First-principles data

DFT (r2SCAN) predicts that Pt3Pd2V [P2_1/m] has a cell volume V (12 atoms) of 177.1 Å³.
MACE-MPA-0+D3(BJ) (machine-learned potential) gives Mn2Ca3O7 [Cmcm] a cell volume V of 547.4 Å³, a number of formula units Z of 4 and a volume per atom of 11.40 Å³.
PET-OMAD-S (machine-learned potential) gives hcp Mg [P6_3/mmc] a cell volume V (2 atoms) of 44.82 Å³.
SevenNet-l3i5 (machine-learned potential) gives RuFeP2 [Imm2] (remark: doubtful: it relaxed to a cell whose proportions differ from the given one's by over 8%) a cell volume V (Z = 2) of 98.50 Å³.
DFT-PBEsol predicts that HgAuS [C2/m] has a cell volume V of 284.0 Å³, a number of formula units Z of 4 and a volume per atom of 23.67 Å³.
DFT (r2SCAN) gives BaAl2S2Se2 [Cccm] a cell volume V of 773.2 Å³ and a number of formula units Z of 4.
DFT (r2SCAN) gives Zn6RhCa2 [R-3m] a cell volume V (hexagonal axes) of 954.2 Å³, a number of atoms in the cell of 54 and a volume per atom of 17.67 Å³.
rVV10 predicts that PtSi [Fm-3m] has a cell volume V of 133.6 Å³ and a number of formula units Z of 4.
r²SCAN+rVV10 gives Ti2CN [R-3m] a cell volume V (hexagonal axes, 12 atoms) of 116.9 Å³.
r²SCAN0 predicts that ScMg7Ca24O32 [Fmmm] has a cell volume V of 3218 Å³, a number of formula units Z of 4 and a volume per atom of 12.57 Å³.
DFT (r2SCAN) predicts that CdLi2Sb [Fm-3m] has a cell volume V (16 atoms) of 309.8 Å³.
hybrid DFT (HSE06) predicts that BaSr2As2 [P-3m1] has a cell volume V (5 atoms) of 182.6 Å³.
SevenNet-l3i5 (machine-learned potential) gives AgPdSrBa [Amm2] a cell volume V (Z = 2) of 256.6 Å³.
DFT-PBEsol predicts that Al6Cu2Pt [P-3m1] has a cell volume V of 146.2 Å³, a number of formula units Z of 1 and a volume per atom of 16.24 Å³.
GFN1-xTB (tight binding) gives 3R-NbS2 a cell volume V (hexagonal axes) of 143.6 Å³ and a number of atoms in the cell of 9.
SevenNet-l3i5 (machine-learned potential) gives Ge3CSi16 [P1] a cell volume V (Z = 1) of 396.2 Å³.
PET-MAD-S 1.6 (machine-learned potential) gives Ca4SbNbS8 [C2/m] a cell volume V (28 atoms) of 685.1 Å³.
DFT-PBEsol gives MnCa2N2 [C2/m] a cell volume V (Z = 4) of 298.5 Å³ and a volume per atom of 14.92 Å³.
DFT-PBE gives CSi7 [Pm] a cell volume V (Z = 1) of 140.8 Å³.
r²SCAN+U+rVV10 gives FeAgRb2Cl6 [P-3m1] a cell volume V of 268.0 Å³ and a number of atoms in the cell of 10.
LAK predicts that Zr3TaSi2Ge2 [Pm] has a cell volume V (8 atoms) of 144.1 Å³.
DFT (r2SCAN) predicts that Ir2CoMoTi2Si3 [Amm2] has a cell volume V (Z = 2) of 248.3 Å³ and a volume per atom of 13.80 Å³.
DFT (LDA) gives RuCu3 [Fm-3m] a cell volume V (16 atoms) of 187.2 Å³.
r²SCAN+SOC predicts that Zn4CuAu [C2/m] has a cell volume V of 167.9 Å³ and a number of atoms in the cell of 12.
DFT-PBEsol gives DyCuOSe [P4/nmm] a cell volume V (Z = 2) of 127.6 Å³.
PBEsol+D3 gives Mg2Si [P6_3/mmc] a cell volume V (Z = 2) of 109.8 Å³ and a volume per atom of 18.30 Å³.
DFT-PBE gives InF3 [Fd-3m] a cell volume V (64 atoms) of 1426 Å³.
DFT (r2SCAN) gives Sn7CoLa3 [Amm2] a cell volume V (Z = 2) of 587.6 Å³.
DFT-PBE predicts that Ti2SrBaO6 [Fm-3m] has a cell volume V (40 atoms) of 507.9 Å³.
DFT (r2SCAN) gives NbRb2Cl4Br2 [I4/mmm] a cell volume V (Z = 2) of 539.3 Å³ and a volume per atom of 29.96 Å³.
DFT (r2SCAN) gives CsPbH3F6 [R-3] a cell volume V (hexagonal axes) of 511.8 Å³, a number of formula units Z of 3 and a volume per atom of 15.51 Å³.
DFT-PBEsol predicts that IrCo8 [I4/mmm] has a cell volume V (Z = 2) of 195.2 Å³.